First-principles data

crystal & space group & theory & result \\
\hline
FrScS2 & P63/mmc & HSE06 & volume of the unit cell (Z = 2) 212.4 Å³; volume per atom 26.55 Å³ \\
CsBaIrH6 & F-43m & r²SCAN & volume of the conventional unit cell (36 atoms) 587.9 Å³; volume per atom 16.33 Å³ \\
Hf3Ni2Cu4 & P-62m & r²SCAN & unit cell volume 131.1 Å³; number of atoms in the cell 9 \\
Ti3S3Se2Te & P3m1 & r²SCAN+D3(BJ) & unit-cell volume (Z = 1) 192.7 Å³ \\
Pb2ZrSnO6 & P4mm & PET-MAD-S 1.6 (machine-learned potential) & unit cell volume 141.8 Å³; number of formula units Z 1 \\
Cu2SeSO8 & Amm2 & MACE-MPA-0 (machine-learned potential) & cell volume V 299.6 Å³; number of formula units Z 2 \\
TiGe & P4/mmm & MS2 & conventional cell volume 31.18 Å³; number of atoms in the cell 2 \\
La2InCd & P4/mmm & TM & volume of the conventional unit cell (Z = 1) 118.5 Å³ \\
cubic vacancy-ordered double perovskite Rb2TeI6 & - & BLYP & unit cell volume (36 atoms) 1914 Å³ \\
Fe6ZnGe & P4/mmm & GGA-PBEsol & volume of the unit cell (8 atoms) 92.70 Å³; volume per atom 11.59 Å³ \\
Sc2MgB6 & Pmma & r²SCAN & conventional cell volume 177.8 Å³; number of formula units Z 2 \\
Cl3F & Cmc21 & PET-MAD-S 1.6+D3(BJ) (machine-learned potential) & unit cell volume (Z = 4) 382.0 Å³; volume per atom 23.88 Å³ \\